With r²SCAN, we obtain for CoCuKSe3 (space group P21/m) an energy above hull of 52 meV/atom, a cohesive energy of 3.41 eV/atom, a states at Fermi level of 0.50 per eV per atom, an unenhanced Sommerfeld coefficient of 7.02 mJ/(mol K²) and a density of 5.10 g/cm³. Calculations on Ba5MgSr2Zn2 (space group P4/mbm) with r²SCAN yield an energy above hull of 32 meV/atom, a cohesive energy of 1.92 eV/atom, a states at Fermi level of 0.83 per eV per atom, an unenhanced Sommerfeld coefficient of 19.5 mJ/(mol K²) and a density of 3.57 g/cm³. With r²SCAN, we obtain for O6RuSr2Zn (space group I4/m) an energy above hull of 10 meV/atom, a cohesive energy of 4.91 eV/atom, a states at Fermi level of 0.45 per eV per atom, an unenhanced Sommerfeld coefficient of 10.5 mJ/(mol K²) and a density of 5.95 g/cm³. With r²SCAN, we obtain for Ba8InPt2Rh (space group P2/m) an energy above hull of 64 meV/atom, a cohesive energy of 3.43 eV/atom, a states at Fermi level of 0.62 per eV per atom, an unenhanced Sommerfeld coefficient of 17.5 mJ/(mol K²), a density of 5.08 g/cm³ and a formation energy with spin-orbit coupling of -0.445 eV/atom. Calculations on AsIYb2 (space group R-3m) with r2SCAN+rVV10 yield an energy above hull of 0.0 meV/atom, a cohesive energy of 3.84 eV/atom, a states at Fermi level of 0.59 per eV per atom, an unenhanced Sommerfeld coefficient of 5.60 mJ/(mol K²), a density of 8.07 g/cm³ and a formation energy with spin-orbit coupling of -1.559 eV/atom. Calculations on FeTi6Zn5 (space group Immm) with r²SCAN yield an energy above hull of 42 meV/atom, a cohesive energy of 3.56 eV/atom, a states at Fermi level of 0.55 per eV per atom, an unenhanced Sommerfeld coefficient of 15.5 mJ/(mol K²) and a density of 6.16 g/cm³. With r2SCAN+rVV10, we obtain for Mn2SbSe6Tl3 (space group C2/m) an energy above hull of 7 meV/atom, a cohesive energy of 3.32 eV/atom, a states at Fermi level of 0.34 per eV per atom, an unenhanced Sommerfeld coefficient of 9.5 mJ/(mol K²), a density of 7.38 g/cm³ and a formation energy with spin-orbit coupling of -0.541 eV/atom. With r²SCAN, we obtain for TiZnZr (space group P4/nmm) an energy above hull of 125 meV/atom, a cohesive energy of 4.04 eV/atom, a states at Fermi level of 0.90 per eV per atom, an unenhanced Sommerfeld coefficient of 6.39 mJ/(mol K²) and a density of 6.25 g/cm³. With r²SCAN, we obtain for AgCaSn2 (space group Cmcm) an energy above hull of 65 meV/atom, a cohesive energy of 3.23 eV/atom, a states at Fermi level of 0.30 per eV per atom, an unenhanced Sommerfeld coefficient of 2.80 mJ/(mol K²), a density of 6.04 g/cm³ and a formation energy with spin-orbit coupling of -0.360 eV/atom. With r²SCAN, we obtain for MnNi4 (space group I4/m) an energy above hull of 54 meV/atom, a cohesive energy of 4.48 eV/atom, a states at Fermi level of 0.73 per eV per atom, an unenhanced Sommerfeld coefficient of 8.65 mJ/(mol K²) and a density of 8.66 g/cm³. Measurements on Nb0.2Mo0.8 (alloy, bcc, Im-3m) find a Sommerfeld coefficient of 1.49 mJ/(mol K²). With r²SCAN, we obtain for Mo4Nb (space group C2/m) an energy above hull of 14 meV/atom, a cohesive energy of 5.85 eV/atom, a states at Fermi level of 0.49 per eV per atom, an unenhanced Sommerfeld coefficient of 5.75 mJ/(mol K²) and a density of 9.87 g/cm³. With r²SCAN, we obtain for LaAgAl2 (space group Cmcm) an energy above hull of 38 meV/atom, a cohesive energy of 3.92 eV/atom, a states at Fermi level of 0.61 per eV per atom, an unenhanced Sommerfeld coefficient of 5.72 mJ/(mol K²) and a density of 5.44 g/cm³. Calculations on Co3Mg2P (space group P63/mmc) with r²SCAN yield an energy above hull of 71 meV/atom, a cohesive energy of 3.77 eV/atom, a states at Fermi level of 0.37 per eV per atom, an unenhanced Sommerfeld coefficient of 5.28 mJ/(mol K²) and a density of 5.48 g/cm³. With r²SCAN, we obtain for FeMnSi2 (space group P4/mmm) an energy above hull of 123 meV/atom, a cohesive energy of 4.52 eV/atom, a states at Fermi level of 0.41 per eV per atom, an unenhanced Sommerfeld coefficient of 3.84 mJ/(mol K²) and a density of 6.67 g/cm³. With r²SCAN, we obtain for As2BaCuLi (space group I-4m2) an energy above hull of 6 meV/atom, a cohesive energy of 3.47 eV/atom, a states at Fermi level of 0.11 per eV per atom, an unenhanced Sommerfeld coefficient of 1.30 mJ/(mol K²) and a density of 5.76 g/cm³. With r²SCAN, we obtain for PtSnGe (space group F-43m) an energy above hull of 81 meV/atom, a cohesive energy of 4.60 eV/atom, a states at Fermi level of 0.33 per eV per atom, an unenhanced Sommerfeld coefficient of 2.31 mJ/(mol K²), a density of 10.43 g/cm³ and a formation energy with spin-orbit coupling of -0.309 eV/atom. Calculations on Cu4InMg (space group F-43m) with r²SCAN yield an energy above hull of 0.0 meV/atom, a cohesive energy of 3.40 eV/atom, a states at Fermi level of 0.43 per eV per atom, an unenhanced Sommerfeld coefficient of 6.06 mJ/(mol K²) and a density of 7.66 g/cm³. Calculations on AlGa2Ni3 (space group P4/mmm) with r²SCAN yield an energy above hull of 24 meV/atom, a cohesive energy of 4.34 eV/atom, a states at Fermi level of 0.41 per eV per atom, an unenhanced Sommerfeld coefficient of 5.82 mJ/(mol K²) and a density of 8.00 g/cm³. With r²SCAN, we obtain for Au5Pd2Zn5 (space group C2/m) an energy above hull of 73 meV/atom, a cohesive energy of 2.98 eV/atom, a states at Fermi level of 0.27 per eV per atom, an unenhanced Sommerfeld coefficient of 7.6 mJ/(mol K²), a density of 13.21 g/cm³ and a formation energy with spin-orbit coupling of -0.256 eV/atom. With r²SCAN, we obtain for BaAu4In2Al (space group R-3m) an energy above hull of 115 meV/atom, a cohesive energy of 3.49 eV/atom, a states at Fermi level of 0.31 per eV per atom, an unenhanced Sommerfeld coefficient of 5.84 mJ/(mol K²), a density of 10.62 g/cm³ and a formation energy with spin-orbit coupling of -0.476 eV/atom. Calculations on N5O2Zr5 (space group Cm) with r²SCAN yield an energy above hull of 64 meV/atom, a cohesive energy of 7.10 eV/atom, a states at Fermi level of 0.09 per eV per atom, an unenhanced Sommerfeld coefficient of 2.5 mJ/(mol K²) and a density of 6.45 g/cm³. With r2SCAN+rVV10, we obtain for Ba3Pt2Sb3 (space group Cmcm) an energy above hull of 61 meV/atom, a cohesive energy of 4.47 eV/atom, a states at Fermi level of 0.40 per eV per atom, an unenhanced Sommerfeld coefficient of 7.60 mJ/(mol K²), a density of 8.08 g/cm³ and a formation energy with spin-orbit coupling of -1.038 eV/atom. Calculations on Ba4S3 (space group R-3m) with r2SCAN+rVV10 yield an energy above hull of 34 meV/atom, a cohesive energy of 4.66 eV/atom, a states at Fermi level of 0.29 per eV per atom, an unenhanced Sommerfeld coefficient of 4.69 mJ/(mol K²) and a density of 4.05 g/cm³. Calculations on Ag6La2Sr (space group P6/mmm) with r²SCAN yield an energy above hull of 22 meV/atom, a cohesive energy of 3.26 eV/atom, a states at Fermi level of 0.70 per eV per atom, an unenhanced Sommerfeld coefficient of 14.76 mJ/(mol K²) and a density of 7.39 g/cm³.